Calculated properties

## KCoVS3 (potassium cobalt vanadium sulfide) in P2_1/m, monoclinic
r²SCAN results
spin polarisation of the current: 36 %